Computed values

Cu7Ag (C2/m); r2SCAN meta-GGA; volume of the unit cell 195.5 Å³; number of atoms in the cell 16
CuIn7Si4F24 (P-43m); PBE0; unit cell volume 612.4 Å³; number of atoms in the cell 36
tetragonal ordered KLiTe0.25S0.75 (I4mm); PET-OMAD-S (machine-learned potential); volume of the unit cell 555.1 Å³; number of atoms in the cell 24
rhombohedral ordered SnS0.5Se0.5 (R-3m); PET-MAD-S 1.6 (machine-learned potential); cell volume V (hexagonal axes) 1250 Å³; number of atoms in the cell 48
tetragonal ordered In0.5Al0.5As0.25Sb0.75 (P-4m2); DFT (PBEsol); unit-cell volume 240.4 Å³; number of atoms in the cell 8
rutile hafnium dioxide; PET-MAD-S 1.6 (machine-learned potential); volume of the conventional unit cell (6 atoms) 75.16 Å³
B2SiGe3P2 (C2); r2SCAN meta-GGA; conventional cell volume 261.8 Å³; number of atoms in the cell 16
Sc4As3Te (Cmmm); HSE06 hybrid DFT; volume of the conventional unit cell 344.1 Å³; number of atoms in the cell 16